cubic zinc(II) oxide (ZnO) [F-43m], -2.4% uniaxial deformation along [110] by DFT-r2SCAN -> electron effective mass 0.18 m_e [expt.: unstrained ZnO (P63mc): electron mass = 0.28 m_e (density-of-states)]
tetragonal CdAl2SiAs4 [I-42m] by r2SCAN+rVV10 -> density 4.43 g/cm³, cohesive energy 3.63 eV/atom
tetragonal GdMg2Ag4 [I4/mmm] by DFT-r2SCAN (remark: the magnetic order is undecided) -> magnetic moment 1.09 μB/atom
tetragonal Li2SrSb2 [P4/nmm] by r2SCAN+rVV10 -> magnetic moment 0.00 μB/atom